Simulation summary

At the r2SCAN meta-GGA level, Ca3SbO in Pm-3m, cubic shows a unit cell volume of 109.4 Å³ and a number of formula units Z of 1.
At the r2SCAN meta-GGA level, K2MgCr2O8·2H2O in P-1, triclinic shows a unit-cell volume (Z = 1) of 232.4 Å³.
At the r2SCAN meta-GGA level, BaOsB in P4/nmm shows a volume of the conventional unit cell (Z = 2) of 157.4 Å³.
At the GGA-PBE level, Pb2ZrNbO6 in P4/mmm, tetragonal shows a unit cell volume of 143.3 Å³ and a number of atoms in the cell of 10.
According to MACE-MPA-0 (machine-learned potential), CoNiSiS4 in Cm, monoclinic has a cell volume V (14 atoms) of 228.1 Å³.
According to r2SCAN+rVV10, NaAsTe2 in P21, monoclinic has a conventional cell volume (8 atoms) of 237.9 Å³.
At the DFT-LDA level, LaAg6Si2 in P4/mmm shows a unit-cell volume (9 atoms) of 157.9 Å³.
According to PET-MAD-S 1.6 (machine-learned potential), indium(III) phosphide has a cell volume V of 205.8 Å³, a number of formula units Z of 4 and a volume per atom of 25.72 Å³.
According to SevenNet-l3i5 (machine-learned potential), CsBrF2 in R-3m (remark: doubtful: it relaxed to a cell whose proportions differ from the given one's by over 8%) has a volume of the unit cell (hexagonal axes) of 381.2 Å³, a number of atoms in the cell of 12 and a volume per atom of 31.77 Å³.
At the GGA-PBEsol level, CoAl3 in P42/mnm, tetragonal shows a unit cell volume of 239.1 Å³, a number of atoms in the cell of 16 and a volume per atom of 14.94 Å³.
At the CHGNet 0.3.0 (machine-learned potential) level, RuSn in Pm-3m, cubic shows a unit cell volume (Z = 1) of 33.90 Å³.
According to r2SCAN+U, MnFeF5 in C2/c, monoclinic has a volume of the unit cell of 368.8 Å³ and a number of atoms in the cell of 28.
At the GGA-PBEsol level, Na2YBiO4 in P2/m, monoclinic shows a volume of the conventional unit cell of 114.5 Å³, a number of formula units Z of 1 and a volume per atom of 14.32 Å³.
At the r2SCAN meta-GGA level, GeB in Iba2 shows a unit cell volume (16 atoms) of 212.2 Å³ and a volume per atom of 13.26 Å³.
According to r2SCAN+U, NaPu2F6 in I4/mmm, tetragonal has a unit cell volume (18 atoms) of 277.7 Å³.
According to r2SCAN+rVV10, Bi24AuSb7S48 in P1, triclinic has a volume of the unit cell of 2093 Å³, a number of atoms in the cell of 80 and a volume per atom of 26.16 Å³.
At the rigid-ion Morse (force field) level, Ca2ZrO4 in I4/mmm, tetragonal shows a unit cell volume (Z = 2) of 204.7 Å³.
At the BLYP level, wurtzite GaSb in P63mc shows a cell volume V (Z = 2) of 128.6 Å³.
At the r2SCAN+rVV10 level, Nb3MnP4 in Pmm2 shows a volume of the unit cell (8 atoms) of 120.8 Å³.
At the r2SCAN+rVV10 level, RbAgNi4Se4 in P4/mmm, tetragonal shows a unit-cell volume of 188.6 Å³ and a number of atoms in the cell of 10.
At the r2SCAN meta-GGA level, Mg2PtO4 in P1, triclinic shows a unit cell volume of 310.2 Å³ and a number of formula units Z of 4.
According to r2SCAN meta-GGA, Ni8Li3Cu in P-3m1, trigonal has a cell volume (12 atoms) of 130.4 Å³.
According to GFN1-xTB (tight binding), Ti5HfCN5 in P3m1, trigonal has a cell volume V (Z = 1) of 114.3 Å³.
According to r2SCAN meta-GGA, La2CuGeAl6 in P4mm has a unit cell volume (10 atoms) of 201.7 Å³.
At the PET-OMAD-S (machine-learned potential) level, antiperovskite Ti3InN shows a cell volume V (Z = 1) of 71.43 Å³.
At the PBE+D3(BJ) level, BVCGe in R3m shows a unit cell volume (hexagonal axes) of 137.9 Å³, a number of atoms in the cell of 12 and a volume per atom of 11.49 Å³.
At the HSE06 hybrid DFT level, LiSnBr3 in P21/m, monoclinic shows a unit cell volume of 334.9 Å³, a number of formula units Z of 2 and a volume per atom of 33.49 Å³.
At the r2SCAN+D3(BJ) level, Ni5AlSe2 in I4/mmm, tetragonal shows a volume of the conventional unit cell of 226.9 Å³, a number of atoms in the cell of 16 and a volume per atom of 14.18 Å³.
At the GGA-PBE level, Sr3Ti2SnO9 in P4/mmm, tetragonal shows a volume of the conventional unit cell (15 atoms) of 192.1 Å³ and a volume per atom of 12.81 Å³.
At the r2SCAN+rVV10 level, Cs2CoPdF6 in I4/mmm, tetragonal shows a unit cell volume (Z = 2) of 310.0 Å³ and a volume per atom of 15.50 Å³.
According to rVV10, NbMoS4 in P-6m2, hexagonal has a unit-cell volume of 115.7 Å³, a number of formula units Z of 1 and a volume per atom of 19.29 Å³.
According to GGA-PBE, Li3Cu5Hf2S8 in P-42m, tetragonal has a unit cell volume of 363.6 Å³ and a number of atoms in the cell of 18.